Computed values

[GGA-PBE] delta-NbN: volume of the unit cell (Z = 4) = 86.35 Å³